Computed values

compound; symmetry; case; theory; remark; result
tetragonal Ca₃Ru₂Au; P4/mmm; -; DFT (r2SCAN); doubtful; magnetic moment 0.41 μB/atom
BaYbCdP2; Cmc21; -; r²SCAN+rVV10; -; "Cd–P nearest-neighbor distance 2.58 Å; Yb–P nearest-neighbor distance 2.81 Å; Ba–P nearest-neighbor distance 3.22 Å"
orthorhombic YSc₅Cu₆; Immm; -; DFT (r2SCAN); -; "colour parameter L* 70; a* value 2; b* coordinate in CIELAB colour space 14; chroma (C*_ab) 14"
TlNpBr5; C2/c; -; r²SCAN+rVV10; -; "electron effective mass at 2° from the c axis 9.1 m0; electron effective mass at 2° from the normal to the bc plane 27 m0; electron effective mass m_e* along the b direction 39 m0"
cubic Na₂Pt₃B; P4₃32; non-spin-polarized; DFT (r2SCAN); -; "density ρ 12.36 g cm⁻³; E_coh per atom 4.58 eV atom⁻¹; DOS at the Fermi level 0.23 per eV per atom"
monoclinic ScHfAu₆; C2/m; -; DFT (r2SCAN); -; "ε_2 at 3 eV excluding the intraband (Drude) term 12; ε_2 at 5 eV excluding the intraband (Drude) term 12"
monoclinic Ca₅Au₂(110); C2/c; Ca termination above Au; DFT (r2SCAN); -; surface relaxation Δz of the outer Ca atoms (relative to the slab center, outward positive) -0.33 Å
orthorhombic Ba₂PtAs₃; Fmmm; -; hybrid DFT (HSE06); -; calculated band gap with SOC 0.00 eV